Simulation summary

Ca2Ru3B5 (C2, #5) by DFT-PBE -> unit cell volume 278.8 Å³, number of formula units Z 2
Sr2IrNiO6 (I4/m, #87) by MACE-MPA-0 (machine-learned potential) -> unit cell volume (Z = 2) 253.7 Å³
SrGa2S4 (Fddd, #70) by r2SCANh -> unit cell volume 5293 Å³, number of formula units Z 32
ScCu3Se3 (R-3) by DFT-r2SCAN -> unit cell volume (hexagonal axes) 777.8 Å³, number of atoms in the cell 42, volume per atom 18.52 Å³